Simulation summary

DFT-r2SCAN run on double perovskite TaLa2NaO6 finished: electron mass parallel to the b-axis = 1.9 m_0, electron effective mass at 23° from [101] = 4.4 m_0, electron effective mass at 12° from [10−1] = 11 m_0